Compound, Space group, Theory, Distance to the next valence band of its spin [eV], Distance to the valence top of the other spin [eV]
MnAl2(PO4)2(OH)2·8H2O, P-1, r²SCAN+U, 0.06, 1.42